{"compound": "Pt2Cm2O7", "space_group": "Fd-3m", "method": "r2SCAN", "formation energy [eV/atom]": -2.06}
{"compound": "Sc2TiTaN4", "space_group": "P2/m", "method": "r2SCAN", "formation energy [eV/atom]": -1.91}
{"compound": "Al8As7P", "space_group": "F-43m", "method": "r2SCAN+rVV10", "formation energy [eV/atom]": -0.62}
{"compound": "GaAl4As5", "space_group": "R3m", "method": "r2SCAN", "formation energy [eV/atom]": -0.59}